crystal & space group & system & measured & theory & result \\
\hline
LaMgPt₂Ge₂ & P-3m1, #164 & - & - & r2SCAN & number of electrons in occupied 5d states per La atom 2.1; occupied La 5d band centre relative to EF -2.58 eV; number of electrons in occupied 4f states per La atom 0.2; occupied La 4f band centre relative to EF -1.85 eV; number of electrons in occupied 5d states per Pt atom 9.1; occupied Pt 5d band centre relative to EF -3.63 eV \\
MoCuAl₂ & Cmmm, #65 & - & - & r2SCAN & size of the Cu NMR quadrupolar coupling CQ 25.7 MHz; highest zero-field quadrupole resonance frequency of the Cu nuclei 12.9 MHz; EFG Vzz (Al) -3.79 ×10²¹ V/m²; η of the EFG at Al 0.79; size of the Al NMR quadrupolar coupling CQ 13.4 MHz; highest zero-field quadrupole resonance frequency of the Al nuclei 3.68 MHz \\
Rb5Hg19 & I4/m & - & - & r2SCAN & mercury 5d density of states at the Fermi energy per eV per mercury atom 0.003 \\
RhLi₂Ga & P2₁/m, #11 & - & - & PET-OMAD-S (machine-learned potential) & Debye temperature from elastic constants 318.7 K \\
Hf₃ZrO₈ & P-1, #2 & Al atom occupying a Hf lattice site (AlHf), crystallographic site 2i, (x, y, z) = (0.22, 0.21, 0.98) & - & r2SCAN with HSE06 band edges & (0/1−) level relative to the valence band maximum 1.11 eV; (0/1−) level's depth below the conduction band minimum 4.40 eV \\
Cs2SO4 & Pnma & Cl on O's site, site 4c at 0.44 0.25 0.59, in the growth that favours it most & - & r2SCAN with HSE06 band edges & defect formation energy at mid-gap 2.03 eV \\
Sc₄GeP₂ & Cmcm, #63 & - & - & r2SCAN & scandium 3d density of states at the Fermi energy per eV per scandium atom 0.61; germanium 4s density of states at the Fermi energy per eV per germanium atom 0.003; germanium 4p density of states at the Fermi energy per eV per germanium atom 0.14; phosphorus 3p density of states at the Fermi energy per eV per phosphorus atom 0.047 \\
MgNi₂RhC & P4/mmm, #123 & - & - & r2SCAN & plasma frequency ωp 3.55 eV; rms electron group velocity at EF 3.11 ×10⁵ m/s; resistivity–mean free path product (ρλ) 13.6 ×10⁻¹⁶ Ω m²; ωp,min 3.38 eV; highest plasma frequency ωp in any direction 3.86 eV; ρλ product along the best axis 10.9 ×10⁻¹⁶ Ω m² \\
Y2Ir5B2 & R-3m & - & - & r2SCAN & shear modulus G 103 GPa; elastic modulus 269 GPa; Poisson coefficient 0.31; crystallographic density Dx 14.3 g/cm^3; bulk modulus 231 GPa; elastic anisotropy (universal index) 0.29 \\
Ti2NbV2Fe & C2/m & - & - & HSE06 & formation energy per atom 0.1 eV per atom \\
HfCo₂Pd & P4/mmm, #123 & - & - & r2SCAN & σ_abs/V for a small spherical nanoparticle in water at λ = 400–700 nm 8.2 μm²/μm³; σ_abs/V for a small spherical nanoparticle in water at λ = 700–1350 nm 3.3 μm²/μm³ \\
(010) Hf₂S₃ surface & C2/m, #12 & 15.9-Å-thick slab & - & PBEsol & N(E) within ~0.2 eV of EF 0.387 states/eV per atom \\
MnIrCo₄ & F-43m, #216 & - & - & PBEsol+DMFT & highest long-lived on-site d-electron moment in the paramagnetic (PM) phase 3.574 μ_B; highest instantaneous on-site magnetic moment of the d electrons 3.742 μ_B \\
Pd₃Au₄In & Immm, #71 & - & - & r2SCAN & real permittivity ε′ at 633 nm -6.2; imaginary part of the dielectric function at 633 nm 16 \\
CoNi₂Al & R-3m, #166 & - & - & r2SCAN+rVV10 & magnetization M 0.7 μ_B/atom \\
ullmannite-type IrSbS & - & - & density 10.5 g/cm³ (tolovkite, calculated from X-ray cell) & r2SCAN & shear modulus G 97.0 GPa; elastic modulus 240 GPa; Poisson coefficient 0.24; crystallographic density Dx 10.3 g/cm^3; bulk modulus 151 GPa; elastic anisotropy (universal index) 0.20 \\